Calculated properties

| Formula | Space group | System | Theory | Remark | Result |
|---|---|---|---|---|---|
| RbYO2 | R-3m | C on O's site, in the growth that favours it most | r2SCAN with HSE06 band edges | further charges may be stable | formation energy in the +4 charge state with the Fermi level at the valence band maximum -4.07 eV; formation energy in the +1 charge state with the Fermi level at the valence band maximum 2.68 eV; formation energy in the 0 charge state with the Fermi level at the valence band maximum 4.78 eV; formation energy in the -1 charge state with the Fermi level at the valence band maximum 8.25 eV |
| InNbS2 | P-6m2 | - | HSE | - | computed energy gap 0.0 eV |
| beta-BaHf(PO4)2 | - | substitutional F on the O site (F_O), site 2d at 1/3 2/3 0.06, in the growth that favours it most | r2SCAN with HSE06 band edges | The perfect crystal gains by a distortion that a defect or a carrier set off in another calculation, so it is probably unstable at 0 K, and these numbers are for the undistorted form | defect formation energy at mid-gap 0.05 eV |
| amorphous AlSiON (24.3 at.% Al, 16.2 at.% Si, 41.1 at.% O and 18.5 at.% N) | - | - | r2SCAN+rVV10 | a learned potential made the glass | electronic contribution to the dielectric constant 3.13; total static dielectric constant 8.25 |
| Ba3Zr2O7 | I4/mmm | - | r²SCAN | - | m_h* (ab plane) 4.5 mₑ; effective hole mass along the crystallographic c axis 2.8 mₑ |
| tetragonal BaO2 | I4/mmm | (105)-oriented surface, half a plane of BaO2 termination above BaO2 | r²SCAN | - | computed surface band gap 2.57 eV |
| TeS2 | Pbcn | - | r2SCAN+rVV10 | - | effective mass of electrons 0.40 mₑ |
| Zr2BS | P63/mmc | - | r²SCAN | - | spectral reflectance R(λ) at 450 nm 36 %; spectral reflectance R(λ) at 550 nm 38 %; spectral reflectance R(λ) at 633 nm 44 %; spectral reflectance R(λ) at 650 nm 45 % |